Simulation summary

With r²SCAN, we obtain for Nb6SbSn in Pm-3, cubic a states at the Fermi level of 1.11 per eV per atom.
With r²SCAN, we obtain for Ce2H2Sn in I4/mmm, tetragonal a states at the Fermi level of 0.23 per eV per atom.
With r²SCAN, we obtain for CNbV in P3m1, trigonal a states at the Fermi level of 0.32 per eV per atom.
With r2SCAN+rVV10, we obtain for Cl4F6Ir in P2_1/c, monoclinic a states at the Fermi level of 0.30 per eV per atom.